[DFT (r2SCAN)] monoclinic GaBN2 (P2_1): heat of formation = -0.97 eV/atom
[DFT (r2SCAN)] layered LiRhO2: E_hull = 0.0 meV atom⁻¹, energy of cohesion = 4.60 eV/atom, theoretical density = 6.27 g/cm3
[HSE06+SOC] Cs2Li14Pb3O14 (Immm), electrons: peak relaxation-time-normalized power factor at room temperature = 3.1 ×10¹⁰ W/(m K² s), peak relaxation-time-normalized power factor at 600 K = 8.4 ×10¹⁰ W/(m K² s), peak relaxation-time-normalized power factor at 900 K = 14 ×10¹⁰ W/(m K² s)
[DFT (r2SCAN)] cubic PrAu2In intermetallic (Fm-3m): absorption cross section per particle volume (C_abs/V) for a small sphere immersed in water, 400 to 700 nm = 26 μm²/μm³, absorption cross section per particle volume (C_abs/V) for a small sphere immersed in water, 700 to 1350 nm = 3.1 μm²/μm³
[DFT (r2SCAN)] Nd3NiGa10 (Pmmm): mean atomic volume = 19.6 Å³ per atom
[r2SCAN+rVV10] monoclinic C19H13BrO2 (P2_1): m*h,b = 1.6 m_e, hole eff. mass (a direction) = 21 m_e
[DFT (r2SCAN)] monoclinic strontium nickel tin nitride (Sr2Ni2Sn2N) (C2/m): C46 = 5.3 GPa
[DFT (r2SCAN)] monoclinic KGdP4O12 (C2/c): magnitude of the Gd quadrupole coupling constant = 130 MHz, highest-frequency Gd NQR line = 74.3 MHz
[DFT (r2SCAN)] hexagonal Lu2CTe (P6_3/mmc): average partial charge on lutetium by Bader partitioning = 1.77 e, average partial charge on carbon by Bader partitioning = -2.28 e, average partial charge on tellurium by Bader partitioning = -1.26 e
[DFT (r2SCAN)] orthorhombic RhAuAl2 intermetallic (Amm2): maximum ρλ over the transport axes = 15.4 ×10⁻¹⁶ Ω m²
[r2SCAN+SOC] cubic VSn4 intermetallic (Im-3m): magnetic anisotropy energy density = 0.026 MJ/m³, MCA energy = 0.021 meV per magnetic atom
[hybrid DFT (HSE06)] cubic perovskite BaFeO3, +2.4% biaxial strain in the (111) plane, other dimensions held (remark: without LO-TO splitting): highest-frequency Γ mode without LO–TO splitting = 425 cm⁻¹
[BEEF-vdW] trigonal Cd2HgS2Te (P3m1): lowest optical-branch frequency at the BZ center (negative for an imaginary mode) = 20.79 cm⁻¹
[DFT (r2SCAN)] orthorhombic ordered Hf0.25Ti0.75N(110) (Cmmm), terminated by half a plane of HfTi, with 2 N beneath: work function = 4.01 eV
[DFT (r2SCAN)] triclinic Hf2ON2 (P1): E_hull = 1 meV atom⁻¹, energy of cohesion = 7.50 eV/atom, theoretical density = 10.49 g/cm3, ΔHf (incl. SOC) = -2.462 eV/atom
[DFT (r2SCAN)] rhombohedral CaMg2Co9 intermetallic (R-3m): N(E) within ~0.4 eV of EF = 0.796 states/eV per atom, spin polarization near EF = -64.64 %, largest local magnetic moment (spin contribution) = 1.923 Bohr magnetons